DFT results

In the lab, the interface of GaN with HfO2 shows a valence band offset of 0.3 eV (in size). We ran r2SCAN with hybrid band edges on amorphous HfO2 on GaN (remark: a learned potential made the glass) and found that its hole barrier is 1.02 eV.